Calculated properties

Within DFT-r2SCAN, Ir16LiO48Sr7 (10-11) [P31m] (remark: may be polar) is found to have a surface energy of 0.8 J/m².
Within DFT-r2SCAN, A15 PtV3 (100) [Pm-3n] is found to have a surface energy of 2.8 J/m².
Within DFT-r2SCAN, N2NbSc (10-13) [P6_3/mmc] is found to have a surface energy of 2.6 J/m².
C3Mo2Zr2 (001) [C2/m] was studied in DFT-r2SCAN, where its surface energy equals 2.3 J/m².
Within r2SCAN+rVV10, F4Nb (001) [I4/mmm] (terminated by F over NbF2) is found to have a surface energy of 0.2 J/m².
Na2O9Te4 (10-1) [P-1] was studied in DFT-r2SCAN, where its surface energy equals 0.3 J/m².
CuN2Re (10-13) [P6_3/mmc] was studied in DFT-r2SCAN, where its surface energy equals 2.5 J/m².
The (100) surface of CeOsSi3 [I4mm] (8.3 Å film) was studied in PET-OMat-S (machine-learned potential), where its surface energy equals 1.4 J/m².